Simulation summary

Compound  Symmetry  Functional  N(EF) [per eV per atom]
Hf2MoB6  P6/mmm, hexagonal  r2SCAN  0.28
V2CrFe  Fm-3m  r2SCAN  0.51
Pt5B  P21/c  r2SCAN  0.70
Mg2NiCu5  P4/mmm, tetragonal  r2SCAN  0.37
YPt2Si2  Fmmm  r2SCAN  0.38
A15 vanadium-gallium  Pm-3n, cubic  r2SCAN  0.85
Ba2AgZn6Ga  C2/m, monoclinic  r2SCAN  0.45
Ru6GaAl5  Immm, orthorhombic  r2SCAN  0.78
Ca3ZnGa3  C2/m, monoclinic  r2SCAN  0.51
TaCoRuPt  Pmmm, orthorhombic  r2SCAN  0.45
SrSc4Ni5  P4/mmm  r2SCAN  0.59
CaYIr6B4  Pmmm, orthorhombic  r2SCAN  0.24
Nb5Pd4P4  I4/m, tetragonal  r2SCAN  0.41
Fe2Pd3Pt2  Cmmm, orthorhombic  r2SCAN  0.63
MgTiPd2Cu2Al2  P-4m2, tetragonal  r2SCAN  0.39
Ni5Ge  Cmmm, orthorhombic  r2SCAN  0.83
La4RhIn12  Im-3m  r2SCAN  0.33
Ti2Fe2Co2InAl  P-4m2  r2SCAN  0.38
HfOsGe  P-62m, hexagonal  r2SCAN  0.39
La2Rh3PtGa4  P-4m2, tetragonal  r2SCAN  0.50
Sc2Ru6BC  Fm-3m, cubic  r2SCAN  0.90
YFe2Al10  Cmcm  r2SCAN  0.28
Ti4AlAsN2  P-6m2  r2SCAN  0.44
Sr6Mg2N  Fm-3m, cubic  r2SCAN  0.79